Simulation summary

compound; space group; functional; compression modulus [GPa]
Zn2Sn2Sb3As; No. 5; r2SCAN+rVV10; 53